- CaCuO$_7$P$_2$ (space group P-1, no. 2): r2SCAN+U largest spin moment within a sphere 0.76 μB
- KNdTe$_2$ (space group R-3m, no. 166): r2SCAN+rVV10 rms displacement at 298 K (K, c) 0.131 Å, rms displacement at 298 K (K, perpendicular to c) 0.146 Å, rms displacement at 298 K (Nd, c) 0.120 Å, rms displacement at 298 K (Nd, perpendicular to c) 0.102 Å, rms displacement at 298 K (Te, c) 0.111 Å, rms displacement at 298 K (Te, perpendicular to c) 0.109 Å
- TiAl3 (space group I4/mmm): isotropic Eliashberg theory in r2SCAN superconducting temperature by isotropic Eliashberg theory 0.0 K
- Cd$_2$Na$_3$O$_6$Sb (space group Fddd, no. 70): r2SCAN shear modulus 52 GPa, Young's modulus 132 GPa
- Bi$_2$CsIn$_2$ (space group I4/mmm, no. 139): r2SCAN+rVV10 field gradient Vzz (Cs) 0.04 ×10²¹ V/m², field gradient's asymmetry (Cs) 0.00, quadrupole coupling size (Cs) 0.0034 MHz, highest NQR line (Cs) 0.0007 MHz, field gradient Vzz (In) -2.85 ×10²¹ V/m², field gradient's asymmetry (In) 0.00
- CsNb(PO4)2 (space group C2/m): r2SCAN energy of formation -2.62 eV per atom
- Co$_3$Si$_4$ (space group C2/m, no. 12): r2SCAN log moment slope with log volume 5.18, hydrostatic bulk modulus 171 GPa
- BaCa$_3$O$_{12}$Ru$_4$ (space group Pm, no. 6): PBEsol mean distance from Ca to its 8 nearest neighbours 2.493 Å, mean distance from Ba to its 8 nearest neighbours 2.665 Å